First-principles data

Formula; Symmetry; Case; Theory; Remark; Result
Y2SnSe4; C2/m; electrons; HSE06+SOC; -; "300 K Seebeck coefficient when doped to 1e+18 carriers per cubic centimeter -541 μV K⁻¹; 300 K Seebeck coefficient when doped to 1e+19 carriers per cubic centimeter -344 μV K⁻¹; 300 K Seebeck coefficient when doped to 1e+20 carriers per cubic centimeter -159 μV K⁻¹; 300 K Seebeck coefficient when doped to 1e+21 carriers per cubic centimeter -36 μV K⁻¹"
CuNiF5; P-1, no. 2; -; r²SCAN+U; -; "conduction-band density-of-states effective mass 8.4 m_e; 300 K effective density of conduction-band states NC 6.1e+20 per cm³; CB1–CB2 separation within the CBM spin channel 0.12 eV; valence-band hole effective mass 0.48 m_e; hole DOS effective mass 0.70 m_e; effective density of states for holes at T = 300 K 1.5e+19 per cm³"
La6SiAs2Se3; C2/m, no. 12; -; r²SCAN+rVV10; -; "unscreened Drude plasma energy 3.57 eV; lowest principal unscreened plasma frequency 3.49 eV; lowest plasmon excitation energy 1.07 eV; transparency bandwidth above the plasmon resonance 0.00 eV; percentage of solar radiation absorbed by an opaque slab 67 %; visible light transmission (VLT) through a 10 nm film 58 %"
BaTm2O4; Cmcm, no. 63; interstitial hydrogen; the study of a defect in DD-RSH-CAM (with r²SCAN's lattice and size correction); 4f levels left out; "donor level below the CBM (DD-RSH-CAM) 0.94 eV; defect acceptor level above the VBM (DD-RSH-CAM) 4.83 eV; min(ET − EV, EC − ET) for the deepest defect level in DD-RSH-CAM 0.94 eV; ΔE_form(H_i, q = +1, EF = E_VBM) from DD-RSH-CAM with a H2(g) reservoir -3.57 eV"
Hf2H4Se3S; Cm, no. 8; -; r²SCAN+D3(BJ); -; atomic volume 20.6 Å^3/atom
La6FeBi2; Fm-3m, no. 225; -; r²SCAN+rVV10; -; magnetic moment per atom 0.00 μ_B/atom
Ca4Bi6O13; Amm2; electrons; HSE06+SOC; -; "300 K Seebeck coefficient when doped to 1e+18 carriers per cubic centimeter -540 μV K⁻¹; 300 K Seebeck coefficient when doped to 1e+19 carriers per cubic centimeter -341 μV K⁻¹; 300 K Seebeck coefficient when doped to 1e+20 carriers per cubic centimeter -141 μV K⁻¹; 300 K Seebeck coefficient when doped to 1e+21 carriers per cubic centimeter -22 μV K⁻¹"
C9H10ClNO3; Cc, no. 9; -; r²SCAN+rVV10; -; "ΔE_hull 227 meV per atom; cohesive energy of the solid 4.82 eV per atom; crystallographic density Dx 1.62 g/cc"
KFeSiO4; Cc, no. 9; -; r²SCAN+U; -; magnetic moment per atom 0.00 μ_B/atom
BaAgInTe3; P21/m; -; r²SCAN+rVV10; -; "avg. Bader charge (Ag) 0.05 e; avg. Bader charge (Ba) 1.40 e; avg. Bader charge (In) 0.97 e; avg. Bader charge (Te) -0.81 e"
Ta3Mo3N4; Amm2, no. 38; -; r2SCAN; -; "crystallographic density Dx 12.72 g/cc; formation energy with respect to competing phases 57 meV per atom; cohesive energy of the solid 6.86 eV per atom; DOS at the Fermi level 0.27 per eV per atom"
KEuPSe4; Pnma, no. 62; -; r²SCAN+rVV10; -; "P–Se nearest-neighbor distance 2.19 Å; Eu–Se nearest-neighbor distance 3.07 Å; K–Se nearest-neighbor distance 3.38 Å"